DFT results

crystal & space group & theory & result \\
\hline
Pd3B & P6322 & vdW-DF-cx & volume of the unit cell (8 atoms) 104.7 Å³ \\
intermetallic Be$_{15}$Zr$_{6}$Ni$_{8}$ & Fm$\bar{3}$m, No. 225 & DFT-PBE & unit-cell volume 1342 Å³; number of atoms in the cell 116 \\
titanium tantalum oxide (TiTaO$_{4}$) & I$\bar{4}$m2, No. 119 & DFT-r2SCAN & unit-cell volume (Z = 2) 150.6 Å³ \\
hafnium nitride (Hf$_{6}$N) & P$\bar{3}$1m, No. 162 & DFT-r2SCAN & unit cell volume 137.5 Å³; number of atoms in the cell 7 \\
Li$_{2}$CdSiSe$_{4}$ & I$\bar{4}$, No. 82 & PBE+D3(BJ) & conventional cell volume 378.8 Å³; number of formula units Z 2 \\
mercury cadmium oxide (Hg$_{4}$CdO$_{5}$) & Imm2, No. 44 & HSE06+D3 & unit-cell volume 306.0 Å³; number of formula units Z 2 \\
SrIn2O4 & Fd-3m & r2SCAN+rVV10 & unit-cell volume 841.7 Å³; number of atoms in the cell 56; volume per atom 15.03 Å³ \\
4H-SiC & - & DFT-PBE & unit cell volume 84.50 Å³; number of formula units Z 4; volume per atom 10.56 Å³ \\
lithium calcium silver iodide (LiCa$_{2}$AgI$_{6}$) & R3, No. 146 & PBEsol+D3(BJ) & conventional cell volume (hexagonal axes, Z = 3) 979.9 Å³ \\
InSb & Cmcm & MS-PBEl & volume of the conventional unit cell 670.5 Å³; number of formula units Z 12 \\
CsRuTeO$_{6}$ & Imma, No. 74 & r2SCAN+rVV10 & volume of the unit cell (36 atoms) 521.3 Å³ \\
Ga3AlPN2As & Pm & DFT-PBEsol & unit cell volume 125.0 Å³; number of formula units Z 1 \\